1. C11H11ClN4O2 (space group Cc, No. 9): r2SCAN + spin-orbit coupling r2SCAN+SOC band gap 3.31 eV
2. sinoite (Si2N2O), pair made of phosphorus replacing silicon and aluminum replacing silicon: PBE0 pair binding energy for Al_Si⁰ + P_Si⁺ -> (Al_Si-P_Si)⁺ (positive if bound) 0.48 eV, pair binding energy for Al_Si⁻ + P_Si⁺ -> (Al_Si-P_Si)⁰ (positive if bound) 1.05 eV, pair binding energy for Al_Si⁻ + P_Si⁻ -> (Al_Si-P_Si)²⁻ (positive if bound) -0.38 eV
3. DyCuPb (space group F-43m, No. 216): r²SCAN net magnetization 1.63 μ_B/atom
4. CoBiSb (space group Pmn21, No. 31): r²SCAN C44 91.4 GPa, C55 44.1 GPa, C66 72.9 GPa
5. B-type Sc2O3, aluminum replacing scandium, lattice site 4i, frac. coords [0.47, 0, 0.18]: r2SCAN with HSE06 band edges charge-state transition level (+/0) referenced to the VBM 0.67 eV, charge-state transition level (+/0) under the CBM 4.56 eV
6. Ta2PtTe6 (space group C2/m, No. 12): r2SCAN+rVV10 absorption cross section per unit volume of a small sphere in water from 400 to 700 nm 13 μm²/μm³, absorption cross section per unit volume of a small sphere in water from 700 to 1350 nm 8.0 μm²/μm³
7. Ba2MnTeO6 (space group Fm-3m, No. 225): r2SCAN+U vibrational contribution to the free energy at 50 K 55 meV/atom, vibrational contribution to the free energy at 100 K 53 meV/atom, vibrational contribution to the free energy at 200 K 41 meV/atom, vibrational contribution to the free energy at 298 K 21 meV/atom, vibrational contribution to the free energy at 600 K -79 meV/atom, vibrational contribution to the free energy at 1000 K -269 meV/atom
8. ScNi4Cu2 (space group I4/mmm): r²SCAN absorption cross section per unit volume of a small sphere in water from 400 to 700 nm 15 μm²/μm³, absorption cross section per unit volume of a small sphere in water from 700 to 1350 nm 3.9 μm²/μm³
9. AgMg3Se4 (space group Pm-3m): r²SCAN density of electronic states at εF 0.16 per eV per atom
10. Sr3RhSb3 (space group C2/m, No. 12): r2SCAN+rVV10 total DOS at the Fermi energy calculated with SOC 0.45 per eV per atom
11. Ir4Co (space group R-3m): PET-OMat-S (machine-learned potential) formation energy 0.02 eV atom⁻¹
12. ZrPtGe (001) [Pnma] on top of KYS2 (0001) [R-3m]: r2SCAN+rVV10 shortest interfacial contact distance 2.84 Å, interface dipole potential 3.58 eV
13. InTiSn2Cl8 (space group P-1, No. 2): r2SCAN+U+rVV10 shifted to the HSE06 gap refractive index n (λ → ∞) 2.06, clamped-ion dielectric permittivity ε(∞) 4.23, index of refraction at 589 nm 2.16, zero-frequency electronic birefringence Δn(0) 0.125, birefringence (λ = 589 nm) 0.173, lowest photon energy with direct absorption coefficient α_dir ≥ 1 μm⁻¹ 2.80 eV
14. rhombohedral La2MnNiO6: r²SCAN largest local spin magnetic moment μ_spin 2.978 μ_B [lab value: La2MnNiO6 (double perovskite): ordered moment 3 μB (ceramic, for Mn, neutron diffraction)]
15. SrRhSbO6 (space group P312, No. 149): r²SCAN largest magnetic moment from the spin density integrated over an atomic sphere 0.91 μ_B
16. MgV2O4 (space group Imma, No. 74), silver replacing magnesium, substitution level 1/4: PBEsol electronic density of states near the Fermi level (within about 0.4 eV) 0.463 states/eV per atom, spin polarization around the Fermi energy 83.13 %, net spin magnetisation per cell 15 μ_B, largest local spin magnetic moment μ_spin 1.746 μ_B